Y4AsTeSe2 in P2/m by r2SCAN+rVV10 -> interband imaginary permittivity ε″ at 0.5 eV 34, interband imaginary permittivity ε″ at 0.75 eV 10, interband imaginary permittivity ε″ at 1 eV 13, interband imaginary permittivity ε″ at 1.25 eV 13, interband imaginary permittivity ε″ at 1.5 eV 6.5, interband imaginary permittivity ε″ at 2 eV 3.0
Mg₃Ir₂Ga₉ in Immm by DFT (r2SCAN) -> E_f -0.27 eV/atom
alpha-lead(II) orthovanadate in C2 by DFT (r2SCAN) -> vibrational free energy F_vib at T = 50 K 58 meV atom⁻¹, vibrational free energy F_vib at T = 100 K 54 meV atom⁻¹, vibrational free energy F_vib at T = 200 K 37 meV atom⁻¹, vibrational free energy F_vib at T = 298 K 11 meV atom⁻¹, vibrational free energy F_vib at T = 600 K -103 meV atom⁻¹, vibrational free energy F_vib at T = 1000 K -310 meV atom⁻¹
BaAcGaO4 in I4mm by MACE-MPA-0 (machine-learned potential) -> lowest zone-centre optic mode frequency (negative when imaginary) 75.34 1/cm
auric fluoride in R3̄c by DFT (r2SCAN) -> electron eff. mass (ab plane) 0.77 m0, me* along c 0.69 m0
CuAu-I Ga₀.₅Al₀.₅As, As-on-Ga antisite defect (As_Ga), growth conditions most conducive to defect formation by r2SCAN with HSE06 band edges -> E_form at the VBM (q = +2) 0.15 eV, E_form at the VBM (q = +1) 0.53 eV, E_form at the VBM (q = 0) 1.35 eV, E_form at the VBM (q = -1) 3.28 eV, E_form at the VBM (q = -2) 5.23 eV
MoCoPt₆ in C2/m by DFT (r2SCAN) -> atomic volume 14.9 Å³ per atom
BaZnAs2 in Cmcm by r2SCAN+rVV10 -> 4p orbital population per As atom (occupied states) 4.3, centroid of the occupied As 4p PDOS (EF = 0) -2.92 eV
YWN₃ in C2/c, O incorporated on the N sublattice (O_N), at (0.13, 0.24, 0.15), Wyckoff 8f, defect E_form minimized over allowed chemical potentials by r2SCAN with HSE06 band edges (remark: further charges may be stable) -> defect formation enthalpy with the Fermi energy at midgap 0.25 eV
CuNi in P-6m2, 1 + 1 superlattice by DFT (LDA) -> atomic volume 10.4 Å³ per atom
MgCo2Cl6 in C2/m by r2SCAN+U+rVV10 -> electric field gradient Vzz at Mg -1.29 ×10²¹ V/m², quadrupole asymmetry parameter for magnesium 0.13, Mg quadrupolar coupling constant CQ (absolute value) 6.18 MHz, frequency of the uppermost Mg NQR line 1.85 MHz, electric field gradient Vzz at Co 0.68 ×10²¹ V/m², quadrupole asymmetry parameter for cobalt 0.17
InGaThCl₆ in P3̄1c by r2SCAN+rVV10 -> 6d orbital population per Th atom (occupied states) 2.0, 5f orbital population per Th atom (occupied states) 0.6, occupied Th 5f band center relative to the valence band maximum -2.39 eV, 3p orbital population per Cl atom (occupied states) 5.3, occupied Cl 3p band center relative to the valence band maximum -2.76 eV